[r²SCAN] NASICON CuTi2(PO4)3, Ti 2p core-level photoemission, reference: titanium, in space group 194: initial state part of the shift = 2.84 eV